DFT results

lithium strontium tin sulfide (Li2SrSnS4) (No. 121)
functional: r2SCAN+rVV10
total magnetic moment per formula unit: 0.00 Bohr magnetons

rubidium copper chloride (Rb2CuCl4) (No. 64)
functional: DFT (PBEsol)
net moment: 0.94 μB/formula unit